DFT results

triclinic F19O5V6 (space group P1) was studied in r2SCAN+U+rVV10, where its hole density-of-states effective mass equals 7.6 mₑ, its valence band effective density of states N_v at room temperature equals 5.3e+20 cm⁻³ and its ΔE to next VB (same spin) equals 1.48 eV. Within r2SCAN, monoclinic P6Sc5Y (space group C2/m) is found to have a reflectance at 450 nm of 39 %, a reflectance at 550 nm of 40 %, a reflectance at 633 nm of 41 % and a reflectance at 650 nm of 42 %. Within AM05, orthorhombic Cu3Rh (space group Pmm2) is found to have a calculated bandgap energy of 0.00 eV. Within r2SCAN, tetragonal GaHfIrNi (space group I-4m2) is found to have a N(E_F) with SOC of 0.30 per eV per atom. Within r2SCAN with HSE06 band edges, Ru on Ga's site in zinc-blende GaAs (space group F-43m) (in the growth that favours it most) is found to have a defect formation enthalpy with the Fermi energy at midgap of 2.10 eV. Within r2SCAN, tetragonal Ag5CaLa4 (space group P4/mmm) is found to have a G-modulus of 18.8 GPa, a Young's modulus E of 50.2 GPa, a Poisson's ratio of 0.33, a density of 6.90 g/cm³, a bulk modulus of elasticity of 49.7 GPa and a universal anisotropy index (5G_V/G_R + K_V/K_R − 6) of 0.26. monoclinic H3NaO6Se2 (space group P21/c) was studied in r2SCAN, where its zz component of the Na electric-field-gradient tensor in its principal axis system equals 0.65 ×10²¹ V/m², its EFG asymmetry parameter η at the Na site equals 0.23, its absolute value of the nuclear quadrupole coupling constant of sodium equals 1.62 MHz, its frequency of the uppermost Na NQR line equals 0.819 MHz, its zz component of the Se electric-field-gradient tensor in its principal axis system equals -38.5 ×10²¹ V/m² and its EFG asymmetry parameter η at the Se site equals 0.31. orthorhombic As2Ga5P2Sb (space group Imm2) was studied in r2SCAN, where its lowest ω_opt(Γ) (< 0 if imaginary) equals 58.54 1/cm, its isotropic average of the lattice thermal conductivity tensor at room temperature equals 22.39 W/m-K and its mean κ_lat of the monoisotopic crystal at room temperature equals 22.89 W/m-K. tetragonal CuGa4Ir3Y2 (space group P-4m2) was studied in r2SCAN, where its Y 4d partial density of states at the Fermi level per eV per Y atom equals 0.61, its Ir 5d partial density of states at the Fermi level per eV per Ir atom equals 0.54, its Cu 3d partial density of states at the Fermi level per eV per Cu atom equals 0.16, its Ga 4s partial density of states at the Fermi level per eV per Ga atom equals 0.055 and its Ga 4p partial density of states at the Fermi level per eV per Ga atom equals 0.41. Within r2SCAN, the monoclinic Sn2Ti5(401) surface (space group C2/m) is found to have a γ_surf of 1.61 J/m2. Within r2SCAN+rVV10, amorphous hafnium silicon strontium oxide (Hf0.52Si0.32Sr0.16O1.84) (remark: a learned potential made the glass) is found to have a harmonic c_V at 100 K of 0.150 J/g·K, a harmonic c_V at 150 K of 0.219 J/g·K, a harmonic c_V at 200 K of 0.273 J/g·K, a harmonic c_V at 250 K of 0.315 J/g·K, a harmonic c_V at room temperature of 0.347 J/g·K and a harmonic c_V at 400 K of 0.392 J/g·K. rhombohedral Hf2MnW3 (space group R-3m) was studied in AM05, where its cell volume per atom equals 16.6 Å³/atom. Within r2SCAN+U, tetragonal CuO6Sr2W (space group I4/mmm) is found to have a number of 3d electrons per copper atom in filled states of 9.1, a copper 3d band centre (filled states only, valence band top at zero) of -3.49 eV, a number of 5d electrons per tungsten atom in filled states of 3.0, a tungsten 5d band centre (filled states only, valence band top at zero) of -4.78 eV, a number of 2p electrons per oxygen atom in filled states of 5.1 and an oxygen 2p band centre (filled states only, valence band top at zero) of -2.74 eV. Within HSE06, tetragonal Ru2Sc3Tl (space group P4/mmm) is found to have a bulk modulus B of 110 GPa. Within N12, monoclinic Bi2S5Sn2 (space group Cm) is found to have an effective mass of electrons of 0.28 mₑ. Within r2SCAN+U, triclinic As16Ba7CuFe8O44 (space group P1) (remark: the magnetic order is undecided) is found to have a magnetization M of 0.01 μB per atom.